DFT results

| Crystal | Symmetry | Method | Formation energy per atom [eV/atom] |
|---|---|---|---|
| Na6LiP5O16 | Cc | r²SCAN+rVV10 | -2.42 |
| RbVTcO5 | C2/c | r²SCAN+U | -2.12 |